Calculated properties

## Mg₀.₇₈₆Mn₀.₂₁₄V₂O₆ (space group C2/m), randomly substituted solid solution
r2SCAN+U results
net spin moment ms: 0.12 Bohr magnetons per atom